According to r2SCAN+rVV10 with HSE06 band edges, the Li_Cd defect in ordered Hg₀.₂₅Cd₀.₇₅Se [P-43m, #215] (Δμ at the growth limit of lowest defect ΔHf) (remark: further charges may be stable) has a formation energy with Fermi level at valence band top (charge +1) of 0.87 eV and a formation energy with Fermi level at valence band top (charge -1) of 0.98 eV.
At the r²SCAN level, Br substituting for Se in ScSe [P-6m2] (1 in 18) shows a density of states within about 0.4 eV of the Fermi level of 0.996 states/eV per atom.
At the r2SCAN+rVV10 with HSE06 band edges level, the monoclinic MoO₂(100)/TaVO₅(100) interface, lattice match 2 (remark: this method failed a lab check: a barrier's change between two metals on one substrate) shows an electron barrier of 0.0191 eV and a hole barrier of 3.48 eV.
At the r²SCAN level, AgRhMg₄La₂ [Amm2, #38] shows a phonon energy below which half of the resistivity at 77 K lies of 8.2 meV.
According to r2SCAN+U, VIn₂O₅ [Cmcm, #63] has a gap slope with pressure of -6.3 meV/GPa, a calculated gap slope with log volume of 1.06 eV, a calculated least direct gap slope with log volume of 1.03 eV, a log moment slope with log volume of 0.51 and a hydrostatic bulk modulus of 167 GPa.
According to HSE06, TiK₂P₂ [Ibam, #72] has a calculated least direct gap of 1.09 eV and a calculated band gap with spin-orbit coupling of 1.09 eV.
According to r²SCAN, AuNiS₂ [P6₃/mmc, #194] has an electrons per atom (filled shells, Ni 3d) of 8.5, a band centre from the Fermi level (filled shells, Ni 3d) of -2.82 eV, an electrons per atom (filled shells, Au 5d) of 9.5, a band centre from the Fermi level (filled shells, Au 5d) of -3.57 eV, an electrons per atom (filled shells, S 3p) of 4.6 and a band centre from the Fermi level (filled shells, S 3p) of -4.11 eV.
At the r²SCAN level, CoFeAs [P-62m, #189] (remark: metallic, and in good metals electrons carry most of the heat) shows a bulk over shear modulus of 2.17, a longitudinal sound speed of 5.55 km/s, a transverse sound speed of 2.97 km/s, a mean sound speed of 3.31 km/s, a Debye temperature of 425 K and a minimum lattice thermal conductivity of 1.2 W/(m K).
At the HSE06 level, SnCuRuTi [I-4m2, #119] (constrained to the TiRuIrSn lattice) shows a calculated band gap of 0.00 eV.
At the r²SCAN level, NiCoZr₂Si₂ [C2/m, #12] (ε_[100] = -0.75%, uniaxial) shows a lattice constant a of 9.556 Å, a lattice constant b of 3.612 Å, a lattice constant c of 5.090 Å, a density of 6.735 g/cm³, a mean distance to the nearest neighbour of 2.461 Å and a shortest distance from Co to its first shell of neighbours of 2.324 Å.
At the r²SCAN level, Zn₅Cu₄Rh [P4/mmm, #123] shows an absorption of a small sphere in water (400 to 700 nm) of 26 μm²/μm³ and an absorption of a small sphere in water (700 to 1350 nm) of 2.3 μm²/μm³.
According to r²SCAN, MoTa₆ (101) [I4/mmm, #139] (9.6 Å thick) has a mean distance to the nearest neighbour of 2.736 Å, a distance between the film's outermost nuclei of 8.721 Å and a shortest distance between two atoms of 2.588 Å.
According to r²SCAN, Na₂YbMoO₈P [Ibca, #73] has an energy of formation of -2.61 eV/atom.
According to r²SCAN, Ca₄Zr₄Ge₇O₂₈C [P1, #1] has a density of 4.33 g/cm³, an energy above competing phases of 60 meV/atom and a cohesive energy of 5.91 eV/atom.
According to r²SCAN, a dilute B solute on Si's site in MnP-type PdSi [Pnma] (remark: with a chemical potential of 0.0 eV for the replaced atom) has a heat of solution from its element of 1.63 eV.
According to MACE-MPA-0 (machine-learned potential), Mn₂SnF₆ [P-31m, #162] has a bulk modulus of 64 GPa.